tetragonal ZnAl2Se4 [P-42m], neutral interstitial selenium, 56-atom cell, from the pure elements
functional: SG4
remark: doubtful: it includes the strain energy of another functional's geometry
defect formation energy: 1.62 eV

trigonal Co2Al2Si [P-3m1]
functional: r2SCAN meta-GGA
calculated density: 5.24 g/cc
energy relative to the most stable decomposition products: 31 meV per atom
cohesive energy: 4.71 eV/atom
DOS(EF): 0.59 per eV per atom

tetragonal BaAgZnBi2 [I-4m2]
functional: r2SCAN+rVV10
calculated energy gap including spin-orbit interaction: 0.00 eV

monoclinic IrSiSe [P21/c]
functional: r2SCAN shifted to the HSE06 gap
refractive index extrapolated to infinite wavelength: 3.69
optical dielectric constant: 13.6
n(589 nm): 4.39
optical anisotropy Δn in the long-wavelength limit: 0.215
birefringence value (Δn) at λ = 589 nm: 0.472
direct absorption onset at α = 1 μm⁻¹: 1.75 eV

rhombohedral Sr2PtGa [R3m]
functional: r2SCAN+rVV10
mean atoms-in-molecules (AIM) basin volume for Sr: 36.0 Å3
mean atoms-in-molecules (AIM) basin volume for Pt: 36.6 Å3
mean atoms-in-molecules (AIM) basin volume for Ga: 24.5 Å3

TmBe13 [Fm-3c]
functional: r2SCAN meta-GGA
volume-normalized absorption cross section of a small nanosphere in water (400–700 nm): 15 μm²/μm³
volume-normalized absorption cross section of a small nanosphere in water (700–1350 nm): 8.3 μm²/μm³

monoclinic C3N3Cl3 [C2/c]
functional: r2SCAN+rVV10
G: 7.1 GPa
tensile modulus: 18.1 GPa
Poisson ratio (ν): 0.28
calculated density: 2.05 g/cc
modulus of hydrostatic compression: 12.4 GPa
universal anisotropy index A^U: 6.1

TlAsF6 [R-3], (11-20) surface, 7.6 Å film
functional: r2SCAN meta-GGA
E_surf: 0.11 J m⁻²

tetragonal Gd2CuZnAs2O2 [P-4m2]
functional: r2SCAN meta-GGA
unscreened plasma frequency: 2.95 eV
rms electron group velocity at EF: 5.77 ×10⁵ m/s
ρ0 × λ: 34.4 ×10⁻¹⁶ Ω m²
plasma frequency along the direction where it is lowest: 0.66 eV
largest principal value of ωp: 3.58 eV
resistivity × MFP along the best axis: 23.5 ×10⁻¹⁶ Ω m²

tetragonal Y2MnNi3Ge4 [P-4m2]
functional: r2SCAN meta-GGA
G: 59.2 GPa
tensile modulus: 152 GPa
Poisson ratio (ν): 0.29
calculated density: 7.14 g/cc
modulus of hydrostatic compression: 119 GPa
universal anisotropy index A^U: 0.29

hexagonal ZrCuSn [P63/mmc]
functional: r2SCAN meta-GGA
electron occupation of the 4d subshell per zirconium atom: 3.2
occupied Zr 4d band center relative to the Fermi level: -2.22 eV
electron occupation of the 3d subshell per copper atom: 9.7
occupied Cu 3d band center relative to the Fermi level: -3.52 eV
electron occupation of the 5s subshell per tin atom: 1.3
occupied Sn 5s band center relative to the Fermi level: -8.46 eV

YScO3 [P63/mmc], (10-10) surface, ending in ScO2 over Y2O2
functional: r2SCAN meta-GGA
energy of occupied surface states above the valence band maximum: 0.17 eV
onset of empty surface states below the bulk CB edge: 0.27 eV
tensile surface stress τ averaged over in-plane directions: 1.6 N/m

hexagonal Hf6CoSb2 [P-62m]
functional: r2SCAN meta-GGA
minimum hafnium–cobalt bond distance d_min: 2.56 Å
minimum hafnium–antimony bond distance d_min: 2.96 Å

SrTe(100) with a Ta(100) overlayer
functional: r2SCAN+rVV10
minimum atom–atom distance between film and substrate: 3.12 Å
interface dipole (ID): 1.38 eV

Ni(001) bonded to Y2SiO5(001)
functional: r2SCAN+rVV10 with HSE06 band edges
n-type Schottky barrier height: 3.39 eV

CrB-type ThIr
functional: r2SCAN meta-GGA
CIE L*: 79
CIE 1976 a* coordinate: 1
b*: -1
C*ab: 1

hexagonal Ti2TaCu6 [P6/mmm]
functional: r2SCAN meta-GGA
remark: metallic, and in good metals electrons carry most of the heat
κe (Wiedemann–Franz, 300 K): 39 W/m·K
K/μ: 2.20
longitudinal sound velocity: 5.35 km s⁻¹
shear-wave speed cs: 2.85 km s⁻¹
Debye sound velocity vD: 3.18 km s⁻¹
Debye temperature TD: 401 K
minimum lattice thermal conductivity κ_min: 1.1 W/m·K

cubic SnTe3O8 [Ia-3], erbium substituting for tellurium, in the growth that favours it most
functional: r2SCAN with HSE06 band edges
remark: further charges may be stable
energy of formation for net charge +3 with the electron chemical potential at the VBM: -1.35 eV
energy of formation for net charge +2 with the electron chemical potential at the VBM: 0.05 eV
energy of formation for net charge +1 with the electron chemical potential at the VBM: 1.59 eV
energy of formation for net charge 0 with the electron chemical potential at the VBM: 2.65 eV
energy of formation for net charge -1 with the electron chemical potential at the VBM: 4.12 eV

Pd5Ga [Cmmm]
functional: r2SCAN meta-GGA
volume-normalized absorption cross section of a small nanosphere in water (400–700 nm): 18 μm²/μm³
volume-normalized absorption cross section of a small nanosphere in water (700–1350 nm): 3.5 μm²/μm³

LaCo2AsN [Cmcm]
functional: r2SCAN meta-GGA
remark: metallic, and in good metals electrons carry most of the heat
K/μ: 1.83
longitudinal sound velocity: 5.53 km s⁻¹
shear-wave speed cs: 3.11 km s⁻¹
Debye sound velocity vD: 3.46 km s⁻¹
Debye temperature TD: 421 K
minimum lattice thermal conductivity κ_min: 1.1 W/m·K

TiTe2(0001) with a Cu3Sn(001) overlayer
functional: r2SCAN+rVV10
work of separation: 0.502 J m⁻²
minimum atom–atom distance between film and substrate: 2.76 Å
CPD: -0.354 eV

tetragonal CdCo3O4 [P-4m2]
functional: HSE06 hybrid DFT
remark: not the ground state
mean atomic volume: 13.0 Å³ per atom

tetragonal Ac3GeTe2I [I4122]
functional: r2SCAN+rVV10
ΔEf: -1.53 eV/atom

tetragonal Bi3O2S3 [I4/mmm], magnesium in an interstitial position
functional: the study of a defect (r2SCAN+rVV10, against HSE06's band edges)
E_form (mid-gap Fermi level, growth conditions favoring the defect): 2.46 eV
formation energy of the interstitial with the Fermi level at midgap, referenced to the pure element: -1.84 eV

orthorhombic Ge3Sn2C3 [Fmm2]
functional: HSE12+SOC
calculated electronic band gap: 0.68 eV

rhombohedral ZrVZn [R3m]
functional: r2SCAN meta-GGA
ΔEf: -0.17 eV/atom

orthorhombic RePOCl8 [Pnma]
functional: r2SCAN+rVV10
electron occupation of the 5d subshell per rhenium atom: 4.8
normalized first moment of the occupied Re 5d projected density of states about the VBM: -3.84 eV
electron occupation of the 3p subshell per phosphorus atom: 1.4
normalized first moment of the occupied P 3p projected density of states about the VBM: -7.19 eV
electron occupation of the 2p subshell per oxygen atom: 4.9
normalized first moment of the occupied O 2p projected density of states about the VBM: -5.12 eV

monoclinic Rb2PuSbTe4 [P2/m]
functional: r2SCAN+rVV10
main component Vzz of the EFG tensor at Sb: -3.09 ×10²¹ V/m²
asymmetry parameter of the electric field gradient at Sb: 0.59
magnitude of CQ(Sb): 40.6 MHz
highest pure quadrupole resonance frequency of antimony: 11.5 MHz

cubic Cr2V2OF6 [Fd-3m]
functional: r2SCAN+U
mean atomic volume: 11.8 Å³ per atom

orthorhombic BaSnZnSb2 [Cmc21], at 3 GPa
functional: PET-OMAD-S (machine-learned potential)
remark: without LO-TO splitting
highest phonon wavenumber at q = 0 (without LO–TO splitting): 162 cm-1

trigonal CaAl2Si2 [P-3m1], electron carriers
functional: HSE06+SOC
S (300 K, doping 1e+18 cm⁻³): -42 uV/K
S (300 K, doping 1e+19 cm⁻³): -44 uV/K
S (300 K, doping 1e+20 cm⁻³): -58 uV/K
S (300 K, doping 1e+21 cm⁻³): -27 uV/K

ZnGa2P2S [Cmc21]
functional: r2SCAN meta-GGA
K0: 81 GPa